First-principles data

* In₃Ga₃PAs₅ (R3, No. 146), -1% uniaxial strain parallel to [0001]: vdW-DF2 energy relative to the unstrained cell 0.852 meV/atom, uniaxial stress, positive in tension -0.920 GPa
* LaIrGeO (P4/nmm, No. 129): r²SCAN electrons per atom (filled shells, La 5d) 1.4, band centre from the Fermi level (filled shells, La 5d) -3.89 eV, electrons per atom (filled shells, La 4f) 0.2, band centre from the Fermi level (filled shells, La 4f) -3.07 eV, electrons per atom (filled shells, Ir 5d) 8.1, band centre from the Fermi level (filled shells, Ir 5d) -2.69 eV
* Ti₄Mn₃Au (P4/mmm, No. 123): r²SCAN net spin moment (with spin-orbit coupling) 1.59 μB per formula unit
* BiMgGa2O6 (C2/c): r²SCAN electron mass (along b) 0.84 m_e, electron mass (at 15° from [101]) 1.4 m_e, electron mass (at 17° from [10−1]) 2.1 m_e
* GdAg₆O₈Cl (Fm3̄m, No. 225): r²SCAN field gradient Vzz (Ag) 4.07 ×10²¹ V/m², field gradient's asymmetry (Ag) 0.56, field gradient Vzz (Gd) 0.00 ×10²¹ V/m², field gradient Vzz (Cl) 0.00 ×10²¹ V/m², field gradient Vzz (O) -12.3 ×10²¹ V/m², field gradient's asymmetry (O) 0.00
* FrAm(SeO4)2 (P-1): r²SCAN mean Bader basin volume (Fr) 42.4 Å³, mean Bader basin volume (Am) 18.6 Å³, mean Bader basin volume (Se) 8.6 Å³, mean Bader basin volume (O) 18.8 Å³
* antiperovskite Na₃HTe, temperature: 300: r²SCAN lattice thermal conductivity in its best direction at 300 K by the Boltzmann equation in r2SCAN 1.60 W/(m K), mean lattice thermal conductivity with one isotope of each element at 300 K by the Boltzmann equation in r2SCAN 1.61 W/(m K), share of the heat-carrying phonons' scattering that is by four-phonon collisions at 300 K by the Boltzmann equation in r2SCAN 18.0 %, free path beyond which half of the heat is carried at 300 K by the Boltzmann equation in r2SCAN 6.5 nm, lattice thermal conductivity along a at 300 K by the Boltzmann equation in r2SCAN 1.60 W/(m K), lattice thermal conductivity along b at 300 K by the Boltzmann equation in r2SCAN 1.60 W/(m K)
* melilite-type Ba₂ZnGe₂O₇: r²SCAN gap slope with pressure 43.8 meV/GPa, calculated gap slope with log volume -3.66 eV, calculated least direct gap slope with log volume -2.79 eV, hydrostatic bulk modulus 83.6 GPa